r2SCAN predicts that Ti$_{8}$Zn in I4/mmm, #139 has a real part of the relative permittivity at 633 nm of -2.4 and an Im(ε) at 633 nm of 22.

r2SCAN predicts that BaPt2GaGe in I4mm has a real part of the relative permittivity at 633 nm of -6.8 and an Im(ε) at 633 nm of 6.9.

r2SCAN predicts that La$_{2}$Ir$_{4}$ZnP$_{3}$ in P$\bar{4}$m2, #115 has a real part of the relative permittivity at 633 nm of 7.7 and an Im(ε) at 633 nm of 19.

r2SCAN predicts that AgSnIrS3 in Cmcm has a real part of the relative permittivity at 633 nm of 13 and an Im(ε) at 633 nm of 6.9.

r2SCAN predicts that SrMg6Ni6 in Immm has a real part of the relative permittivity at 633 nm of -8.0 and an Im(ε) at 633 nm of 14.

r2SCAN predicts that CaLaPdZn in F$\bar{4}$3m, #216 has a real part of the relative permittivity at 633 nm of 4.2 and an Im(ε) at 633 nm of 12.

r2SCAN predicts that NiIrSb in P4/nmm, #129 has a real part of the relative permittivity at 633 nm of 3.8 and an Im(ε) at 633 nm of 22.

r2SCAN gives Cr2GaN in P63/mmc a real part of the relative permittivity at 633 nm of 1.8 and an Im(ε) at 633 nm of 22.

r2SCAN gives Y$_{3}$Ag in Pnma, #62 a real part of the relative permittivity at 633 nm of -3.4 and an Im(ε) at 633 nm of 20.

r2SCAN gives ScHfGe$_{2}$ in Amm2, #38 a real part of the relative permittivity at 633 nm of 6.0 and an Im(ε) at 633 nm of 19.

r2SCAN predicts that CuAg$_{8}$ in I4/mmm, #139 has a real part of the relative permittivity at 633 nm of -16 and an Im(ε) at 633 nm of 1.4.

r2SCAN predicts that Hf$_{2}$ZrZn$_{6}$ in P6/mmm, #191 has a real part of the relative permittivity at 633 nm of -0.68 and an Im(ε) at 633 nm of 15.